DFT results

| Crystal | Symmetry | System | Method | Remark | Result | expt. |
|---|---|---|---|---|---|---|
| rhombohedral RbK₂Cu₃P₂ | R3̄m | - | PBEsol | - | lowest zone-centre optic mode frequency (negative when imaginary) 68.99 1/cm | - |
| Cu$_3$MgScSe$_4$ | P-43m, No. 215 | - | r²SCAN | - | electron Fröhlich parameter α$_e$ 0.499; polaron binding energy for electrons 14 meV; electron-polaron mass m$_{pol}$ 0.31 m_e; Fröhlich α (holes) 0.971; polaron binding energy E$_p$ (holes) 28 meV; hole polaron effective mass 1.4 m_e | - |
| Li2Pt(IO3)6 | P3 | interstitial O | r2SCAN with HSE06 band edges | - | PL FWHM (300 K, hole capture, initial charge -2) 0.41 eV | - |
| SrMg$_3$Si$_3$ | Cmcm, No. 63 | - | r²SCAN | - | average Sr Bader charge 1.35 e; average Mg Bader charge 1.54 e; average Si Bader charge -1.99 e | - |
| Pb$_2$MgO$_5$ | Cmcm, No. 63 | - | r2SCAN shifted to the HSE06 gap | - | zero-frequency electronic refractive index 2.17; clamped-ion dielectric permittivity ε(∞) 4.72; index of refraction at 589 nm 2.47; Δn (long-wavelength limit) 0.090; birefringence value (Δn) at λ = 589 nm 0.084; energy at which direct absorption first reaches 1 per micrometre 2.12 eV | - |
| HfAu$_8$ | I4/mmm, No. 139 | - | r²SCAN | - | Hf-5d N(E$_F$) per eV per Hf atom 1.19; Au-5d N(E$_F$) per eV per Au atom 0.11 | - |
| NbCo4Ga | F-43m | - | r²SCAN | - | unscreened free-carrier plasma energy ħω_p 2.63 eV; energy of the lowest-lying plasmon 16.88 eV; localized surface plasmon resonance quality factor −ε$_1$/ε$_2$ at 633 nm 0.16; solar-weighted absorptance of an optically thick sample 37 %; visible light transmittance of a 10 nm film 20 %; average imaginary part of the interband relative permittivity (800–2500 nm) 62 | - |
| Mg4Pd5Sb4 | R3m | - | r²SCAN | - | computed band gap in the presence of spin-orbit coupling 0.00 eV | - |
| BaAgInSe3 | P21/m | - | r2SCAN+rVV10 | - | formation energy per atom -1.12 eV atom⁻¹ | - |
| SrCa$_2$Se$_3$ | P-3m1, No. 164 | - | r2SCAN+rVV10 shifted to the HSE06 gap | - | energy at which direct absorption first reaches 1 per micrometre 3.86 eV; computed offset of the absorption onset above the band gap 0.90 eV; energy at which direct absorption first reaches 10 per micrometre 3.96 eV; direct-transition absorption coefficient α(589 nm) 0.00 per μm; maximum theoretical PV efficiency for a 0.5-micrometer-thick absorber (direct absorption only) 0.1 % | - |
| Li$_4$CrGeO$_6$ | C2, No. 5 | - | HSE06 | - | computed minimum direct band gap 2.46 eV | - |
| wurtzite AlN | P6$_3$mc, No. 186 | - | r²SCAN | - | mass density 3.27 g/cm³; E$_{coh}$ per atom 5.82 eV atom⁻¹ | density = 3.28 g/cm³ (substrate ceramic), cohesive energy = 5.8 eV per atom (wurtzite) |
| ThFe2Ge2 | I4/mmm | - | r²SCAN | - | electric field gradient V$_{zz}$ at Th -12.3 ×10²¹ V/m²; Th quadrupolar asymmetry parameter η$_Q$ 0.55; size of the Th NMR quadrupolar coupling C$_Q$ 926 MHz; highest Th NQR frequency 264 MHz; electric field gradient V$_{zz}$ at Fe -1.51 ×10²¹ V/m²; Fe quadrupolar asymmetry parameter η$_Q$ 0.15 | - |
| Ba$_2$BN$_2$Cl | I4$_1$32, No. 214 | - | HSE06 | - | computed minimum direct band gap 3.92 eV; computed band gap in the presence of spin-orbit coupling 3.90 eV | - |
| Y4Al2S | C2/m | - | r²SCAN | - | net magnetic moment μ 0.00 μB/atom | - |
| CsDyS$_2$ | P6$_3$/mmc, No. 194 | n-type conduction | HSE06 | - | maximum PF/τ at 300 K 11 ×10¹⁰ W/(m K² s); maximum PF/τ at 600 K 30 ×10¹⁰ W/(m K² s); maximum PF/τ at 900 K 51 ×10¹⁰ W/(m K² s) | - |
| CsRbSn$_2$Sb$_2$ | P3m1, No. 156 | - | r2SCAN+rVV10 | - | occupation n_5p per Cs atom 5.9; occupied Cs 5p band center relative to the valence band maximum -10.08 eV; occupation n_4p per Rb atom 6.0; occupied Rb 4p band center relative to the valence band maximum -12.46 eV; occupation n_5s per Sn atom 1.6; occupied Sn 5s band center relative to the valence band maximum -6.96 eV | - |
| orthorhombic Si$_2$N$_2$O | - | H$_\text{i}$ migration, 1- charge state | RPA+ on HSE06's orbitals | this method missed its lab check | E$_m$ along [0 1 0] 0.95 eV | - |
| (010) InGa$_4$Al surface | C2/m, No. 12 | 9.6 Å thick film | HSE06 | doubtful | electronic density of states near the Fermi level (within about 0.2 eV) 0.268 states/eV per atom | - |
| YbCrO$_3$ | Pnma, No. 62 | - | r2SCAN+U | - | atomic volume 10.7 Å³ per atom | - |
| HfVCr | Imma, No. 74 | - | r²SCAN | - | size of the spin moment per vanadium atom with spin-orbit interaction included 0.32 Bohr magnetons; size of the spin moment per chromium atom with spin-orbit interaction included 2.01 Bohr magnetons | - |
| Eu$_2$SiS$_4$ | P2$_1$, No. 4 | - | r²SCAN | - | net magnetization 0.98 T | - |
| MgRhSi | Pnma, No. 62 | - | r²SCAN | - | energy width ΔE of the hyperbolic window 0.00 eV; average imaginary part of the interband relative permittivity (800–2500 nm) 28 | - |
| SmMn$_7$O$_{12}$ | Im-3, No. 204 | - | r2SCAN+U | - | formation energy per atom -2.26 eV atom⁻¹ | - |